Computed values

Q: What does DFT-LDA give for the HfSnS3Se(110) surface (Imm2, #44) (t_film = 15.6 Å) (remark: doubtful: it includes the strain energy of another functional's geometry)?
A: The specific surface energy is 0.54 J m-2.

Q: What does r²SCAN give for the CsMg(BF4)3(01-12) surface (R-3, #148)?
A: The specific surface energy is 0.22 J m-2.